Computed values

La<sub>6</sub>Pt<sub>13</sub>Al<sub>4</sub> (space group Im-3m) | r2SCAN meta-GGA (remark: metallic, and in good metals electrons carry most of the heat) | B/G: 3.21 | longitudinal sound velocity: 3.94 km s⁻¹ | speed of sound (transverse waves): 1.85 km s⁻¹ | mean acoustic wave velocity: 2.08 km s⁻¹ | Θ<sub>D</sub>: 228 K | κ<sub>ph</sub>,min: 0.58 W/(m·K)
CaVRh<sub>2</sub> (space group P4/mmm) | r2SCAN meta-GGA (remark: metallic, and in good metals electrons carry most of the heat) | B/G: 2.37 | longitudinal sound velocity: 5.09 km s⁻¹ | speed of sound (transverse waves): 2.64 km s⁻¹ | mean acoustic wave velocity: 2.96 km s⁻¹ | Θ<sub>D</sub>: 346 K | κ<sub>ph</sub>,min: 0.89 W/(m·K)
Y6Fe2Ga (space group Immm) | r2SCAN meta-GGA (remark: metallic, and in good metals electrons carry most of the heat) | B/G: 1.85 | longitudinal sound velocity: 4.25 km s⁻¹ | speed of sound (transverse waves): 2.38 km s⁻¹ | mean acoustic wave velocity: 2.65 km s⁻¹ | Θ<sub>D</sub>: 268 K | κ<sub>ph</sub>,min: 0.58 W/(m·K)
Pt<sub>5</sub>AlSb (space group P4/mmm) | r2SCAN meta-GGA (remark: metallic, and in good metals electrons carry most of the heat) | B/G: 2.72 | longitudinal sound velocity: 4.36 km s⁻¹ | speed of sound (transverse waves): 2.17 km s⁻¹ | mean acoustic wave velocity: 2.43 km s⁻¹ | Θ<sub>D</sub>: 283 K | κ<sub>ph</sub>,min: 0.74 W/(m·K)
Mg<sub>2</sub>Ir<sub>4</sub>AlSi<sub>3</sub> (space group P-4m2) | r2SCAN meta-GGA (remark: metallic, and in good metals electrons carry most of the heat) | B/G: 3.21 | longitudinal sound velocity: 5.06 km s⁻¹ | speed of sound (transverse waves): 2.37 km s⁻¹ | mean acoustic wave velocity: 2.67 km s⁻¹ | Θ<sub>D</sub>: 316 K | κ<sub>ph</sub>,min: 0.86 W/(m·K)
La<sub>8</sub>Ir<sub>5</sub>Pd (space group I-4) | r2SCAN meta-GGA (remark: metallic, and in good metals electrons carry most of the heat) | B/G: 3.65 | longitudinal sound velocity: 3.07 km s⁻¹ | speed of sound (transverse waves): 1.38 km s⁻¹ | mean acoustic wave velocity: 1.55 km s⁻¹ | Θ<sub>D</sub>: 155 K | κ<sub>ph</sub>,min: 0.37 W/(m·K)
Ba<sub>2</sub>ZnO<sub>3</sub> (space group C2/c) | r2SCAN meta-GGA | B/G: 2.27 | longitudinal sound velocity: 4.63 km s⁻¹ | speed of sound (transverse waves): 2.44 km s⁻¹ | mean acoustic wave velocity: 2.73 km s⁻¹ | Θ<sub>D</sub>: 313 K | κ<sub>ph</sub>,min: 0.79 W/(m·K)
La2Ni9Si (space group Cmmm) | r2SCAN meta-GGA (remark: metallic, and in good metals electrons carry most of the heat) | B/G: 2.39 | longitudinal sound velocity: 5.31 km s⁻¹ | speed of sound (transverse waves): 2.75 km s⁻¹ | mean acoustic wave velocity: 3.08 km s⁻¹ | Θ<sub>D</sub>: 380 K | κ<sub>ph</sub>,min: 1.0 W/(m·K)